crystal & space group & method & remark & result \\
\hline
Ba2PbSe4 & I4/mmm & MACE-MPA-0 (machine-learned potential) & - & cell volume 496.9 Å³; number of atoms in the cell 14 \\
La6NSe3S2 & C2/m & PBEsol & - & unit cell volume (24 atoms) 592.6 Å³ \\
BaO4 & C2/c & PBEsol & - & volume of the conventional unit cell (20 atoms) 274.3 Å³ \\
BaSrTi2O6 & Fm-3m & LDA & - & cell volume V (40 atoms) 476.7 Å³; volume per atom 11.92 Å³ \\
Mg2GaAl3C4 & P-3m1 & HSE06 & - & volume of the conventional unit cell 229.2 Å³; number of atoms in the cell 20; volume per atom 11.46 Å³ \\
V3Ni & Pm-3n & PET-OMat-S (machine-learned potential) & - & cell volume V 101.4 Å³; number of atoms in the cell 8 \\
ZrAuZn4 & P6/mmm & r²SCAN & - & volume of the conventional unit cell (6 atoms) 95.88 Å³ \\
CsAuSn2 & Fd-3m & r²SCAN & - & cell volume V (Z = 16) 2213 Å³ \\
CaThIr & P21/m & r2SCAN+rVV10 & - & conventional cell volume 176.5 Å³; number of formula units Z 2; volume per atom 29.41 Å³ \\
Rb2KCu3Bi2 & R-3m & MACE-MPA-0 (machine-learned potential) & - & unit cell volume (hexagonal axes) 780.9 Å³; number of formula units Z 3 \\
Ca3RhSn3 & C2/m & r²SCAN & - & unit-cell volume (Z = 4) 749.6 Å³ \\
AuIn2 & Fm-3m & PBE+D3 & - & unit cell volume 285.6 Å³; number of atoms in the cell 12; volume per atom 23.80 Å³ \\
Rb3Ba2ReO4(AsO4)2 & I41/acd & r2SCAN0 & - & volume of the conventional unit cell 2958 Å³; number of atoms in the cell 160; volume per atom 18.49 Å³ \\
Ta4VN5 & I4/m & PBEsol & - & unit cell volume (Z = 2) 203.9 Å³; volume per atom 10.19 Å³ \\
InGaAl2P2As2 & Cm & PBEsol & - & unit-cell volume 364.0 Å³; number of formula units Z 2 \\
Cs2PdI2Br4 & Imm2 & HSEsol & - & unit-cell volume (Z = 2) 643.5 Å³; volume per atom 35.75 Å³ \\
Co2Cu5 & C2/m & r²SCAN & - & cell volume V (Z = 2) 158.0 Å³ \\
CaMgScIn & F-43m & PBEsol & - & volume of the unit cell 392.4 Å³; number of formula units Z 4 \\
Sc4CSeS2 & P2/m & r²SCAN & - & unit cell volume 137.6 Å³; number of formula units Z 1; volume per atom 17.20 Å³ \\
Pb8S7Se & P2/m & MACE-MPA-0 (machine-learned potential) & - & volume of the unit cell 442.0 Å³; number of formula units Z 1 \\
Bi2Pd & I4/mmm & PET-OMAD-S (machine-learned potential) & - & cell volume V 144.3 Å³; number of formula units Z 2 \\
Hg3Be2Se5 & R3m & PBEsol & - & unit cell volume (hexagonal axes, 30 atoms) 712.3 Å³ \\
ScRh4Al3 & I4/mmm & r²SCAN & - & unit cell volume (Z = 2) 223.8 Å³ \\
Gd3Fe3AlGa2 & Amm2 & PBEsol & doubtful & conventional cell volume (18 atoms) 314.1 Å³; volume per atom 17.45 Å³ \\